At the r²SCAN with HSE06 band edges level, N on P's site in Cu4SnP10 (space group R3m) (site 9b at 0.16 0.84 0.83, in the growth that favours it most) shows an energy of formation for net charge +2 with the electron chemical potential at the VBM of 2.06 eV, an energy of formation for net charge +1 with the electron chemical potential at the VBM of 1.75 eV and an energy of formation for net charge 0 with the electron chemical potential at the VBM of 1.63 eV.
According to r²SCAN+rVV10 with HSE06 band edges, a Si vacancy in Ag$_{2}$SiTe$_{3}$ (space group Cc) (Δμ at the growth limit of lowest defect ΔH$_{f}$) has an energy of formation for net charge +2 with the electron chemical potential at the VBM of 1.36 eV, an energy of formation for net charge +1 with the electron chemical potential at the VBM of 1.39 eV, an energy of formation for net charge 0 with the electron chemical potential at the VBM of 1.23 eV, an energy of formation for net charge -1 with the electron chemical potential at the VBM of 1.58 eV, an energy of formation for net charge -2 with the electron chemical potential at the VBM of 2.06 eV and an energy of formation for net charge -3 with the electron chemical potential at the VBM of 3.34 eV.
According to r²SCAN+rVV10 with HSE06 band edges, Hg on In's site in HgIn4P4S (space group R3m) (site 3a at 0 0 0.6, in the growth that favours it most) has an energy of formation for net charge +1 with the electron chemical potential at the VBM of 1.70 eV, an energy of formation for net charge 0 with the electron chemical potential at the VBM of 1.41 eV and an energy of formation for net charge -1 with the electron chemical potential at the VBM of 1.45 eV.
At the r²SCAN+rVV10 with HSE06 band edges level, F substituting for Se in HgZnSe$_{2}$ (space group I-42d) (Δμ at the growth limit of lowest defect ΔH$_{f}$) (remark: further charges may be stable) shows an energy of formation for net charge +1 with the electron chemical potential at the VBM of 0.27 eV and an energy of formation for net charge -1 with the electron chemical potential at the VBM of 2.10 eV.
At the r²SCAN with HSE06 band edges level, Pt on the Zn site in double perovskite La$_{2}$ZnPtO$_{6}$ (Δμ at the growth limit of lowest defect ΔH$_{f}$) (remark: further charges may be stable) shows an energy of formation for net charge +2 with the electron chemical potential at the VBM of -1.74 eV, an energy of formation for net charge 0 with the electron chemical potential at the VBM of 2.18 eV and an energy of formation for net charge -1 with the electron chemical potential at the VBM of 4.94 eV.
According to r²SCAN with HSE06 band edges, Cl substituting for O in In$_{2}$O(PO$_{4}$) (space group P-1) (2i site at (0.26, 0.99, 0.04), under the growth conditions most favorable for the defect) (remark: further charges may be stable) has an energy of formation for net charge +1 with the electron chemical potential at the VBM of -0.73 eV.
According to r²SCAN with HSE06 band edges, Pd on the Bi site in Bi$_{2}$PdZrO$_{6}$ (space group C2) (Δμ at the growth limit of lowest defect ΔH$_{f}$) has an energy of formation for net charge +1 with the electron chemical potential at the VBM of 2.82 eV, an energy of formation for net charge -1 with the electron chemical potential at the VBM of 2.64 eV, an energy of formation for net charge -2 with the electron chemical potential at the VBM of 3.65 eV and an energy of formation for net charge -3 with the electron chemical potential at the VBM of 5.74 eV.
At the r²SCAN+rVV10 with HSE06 band edges level, O on As's site in Ca6Bi2AsP (space group P21/c) (in the growth that favours it most) shows an energy of formation for net charge +1 with the electron chemical potential at the VBM of 0.62 eV and an energy of formation for net charge 0 with the electron chemical potential at the VBM of 1.98 eV.
At the r²SCAN with HSE06 band edges level, interstitial O in CaSn(BO3)2 (space group R-3) (in the growth that favours it most) (remark: further charges may be stable) shows an energy of formation for net charge +1 with the electron chemical potential at the VBM of 2.25 eV, an energy of formation for net charge 0 with the electron chemical potential at the VBM of 3.15 eV, an energy of formation for net charge -1 with the electron chemical potential at the VBM of 6.07 eV and an energy of formation for net charge -2 with the electron chemical potential at the VBM of 9.36 eV.
According to r²SCAN with HSE06 band edges, the Ta self-interstitial in Ta$_{2}$O$_{3}$(TeO$_{3}$)$_{2}$ (space group P2$_{1}$/c) (Δμ at the growth limit of lowest defect ΔH$_{f}$) has an energy of formation for net charge +5 with the electron chemical potential at the VBM of -8.83 eV, an energy of formation for net charge 0 with the electron chemical potential at the VBM of 6.02 eV and an energy of formation for net charge -1 with the electron chemical potential at the VBM of 9.38 eV.
According to r²SCAN with HSE06 band edges, Cu vacancy in Na2Cu4S3 (space group C2/m) (site 4i at 0.48 0 0.62, in the growth that favours it most) has an energy of formation for net charge 0 with the electron chemical potential at the VBM of 0.06 eV and an energy of formation for net charge -1 with the electron chemical potential at the VBM of 0.09 eV.
According to r²SCAN with HSE06 band edges, Mo on the Mg site in Ba$_{2}$MgMoO$_{6}$ (space group Fm-3m) (Δμ at the growth limit of lowest defect ΔH$_{f}$) (remark: further charges may be stable) has an energy of formation for net charge +4 with the electron chemical potential at the VBM of -12.42 eV and an energy of formation for net charge +3 with the electron chemical potential at the VBM of -9.50 eV.
According to r²SCAN+rVV10 with HSE06 band edges, F substituting for S in CuScSb$_{2}$S$_{5}$ (space group Cmc2$_{1}$) (4a site (0, 0.15, 0.43), most favorable growth conditions for the defect) has an energy of formation for net charge +1 with the electron chemical potential at the VBM of 0.47 eV, an energy of formation for net charge 0 with the electron chemical potential at the VBM of 1.79 eV and an energy of formation for net charge -1 with the electron chemical potential at the VBM of 2.76 eV.
According to r²SCAN+rVV10 with HSE06 band edges, Se on the S site in Ge$_{4}$SeS$_{3}$ (space group P-1) (2i site at (0.19, 0.21, 0.66), under the growth conditions most favorable for the defect) has an energy of formation for net charge 0 with the electron chemical potential at the VBM of 0.02 eV.
According to r²SCAN+rVV10 with HSE06 band edges, Si on Al's site in Sr2YAlTe5 (space group Cmc21) (in the growth that favours it most) has an energy of formation for net charge +1 with the electron chemical potential at the VBM of -0.29 eV.
At the r²SCAN with HSE06 band edges level, Ta substituting for Ti in anatase TiO$_{2}$ (space group I4$_{1}$/amd) (Δμ at the growth limit of lowest defect ΔH$_{f}$) (remark: further charges may be stable) shows an energy of formation for net charge +1 with the electron chemical potential at the VBM of -3.42 eV.
According to r²SCAN+rVV10 with HSE06 band edges, an Al vacancy in Ba$_{2}$YAlSe$_{5}$ (space group P-1) (Δμ at the growth limit of lowest defect ΔH$_{f}$) (remark: further charges may be stable) has an energy of formation for net charge +1 with the electron chemical potential at the VBM of 0.88 eV, an energy of formation for net charge 0 with the electron chemical potential at the VBM of 1.82 eV, an energy of formation for net charge -1 with the electron chemical potential at the VBM of 2.75 eV, an energy of formation for net charge -2 with the electron chemical potential at the VBM of 4.25 eV and an energy of formation for net charge -3 with the electron chemical potential at the VBM of 6.12 eV.
According to r²SCAN with HSE06 band edges, Ge on the Si site in Ca$_{2}$Mg$_{2}$GeSi (space group P4mm) (Δμ at the growth limit of lowest defect ΔH$_{f}$) has an energy of formation for net charge 0 with the electron chemical potential at the VBM of 0.09 eV.
At the r²SCAN with HSE06 band edges level, the Y self-interstitial in Y$_{2}$MoO$_{3}$(SeO$_{3}$)$_{3}$ (space group P-1) (Δμ at the growth limit of lowest defect ΔH$_{f}$) shows an energy of formation for net charge +3 with the electron chemical potential at the VBM of -1.66 eV, an energy of formation for net charge +1 with the electron chemical potential at the VBM of 2.35 eV and an energy of formation for net charge 0 with the electron chemical potential at the VBM of 5.63 eV.
At the r²SCAN+rVV10 with HSE06 band edges level, In on the Bi site in BiInSe$_{3}$ (space group R3m) (Δμ at the growth limit of lowest defect ΔH$_{f}$) (remark: further charges may be stable) shows an energy of formation for net charge 0 with the electron chemical potential at the VBM of 0.03 eV.
At the r²SCAN with HSE06 band edges level, a Mn interstitial defect in GaAs (Δμ at the growth limit of lowest defect ΔH$_{f}$) (remark: further charges may be stable) shows an energy of formation for net charge +1 with the electron chemical potential at the VBM of 1.61 eV.
At the r²SCAN with HSE06 band edges level, Ru substituting for Zn in ZnSe (Δμ at the growth limit of lowest defect ΔH$_{f}$) shows an energy of formation for net charge +2 with the electron chemical potential at the VBM of 0.88 eV, an energy of formation for net charge +1 with the electron chemical potential at the VBM of 1.37 eV, an energy of formation for net charge 0 with the electron chemical potential at the VBM of 2.48 eV and an energy of formation for net charge -1 with the electron chemical potential at the VBM of 4.21 eV.
At the r²SCAN+rVV10 with HSE06 band edges level, K vacancy in K6Na3GaSb4 (space group P63/mmc) (in the growth that favours it most) (remark: further charges may be stable) shows an energy of formation for net charge 0 with the electron chemical potential at the VBM of 0.69 eV and an energy of formation for net charge -1 with the electron chemical potential at the VBM of 1.25 eV.
According to r²SCAN with HSE06 band edges, O vacancy in Ag2GaBO4 (space group I-4) (in equilibrium with the phases into which the crystal would decompose) (remark: further charges may be stable) has an energy of formation for net charge +2 with the electron chemical potential at the VBM of -0.16 eV, an energy of formation for net charge +1 with the electron chemical potential at the VBM of 1.36 eV and an energy of formation for net charge 0 with the electron chemical potential at the VBM of 2.46 eV.